Calculated properties

| Compound | Symmetry | Method | Result | expt. |
|---|---|---|---|---|
| Sc4Ru2PtIn | R-3m, No. 166 | DFT (r2SCAN) | calculated band gap including spin-orbit coupling 0.00 eV | - |
| copper gallium disulfide (CuGaS2) | I-42d, No. 122 | dielectric-dependent hybrid r2SCAN | calculated bandgap including spin-orbit coupling 2.31 eV | band gap = 2.43 eV |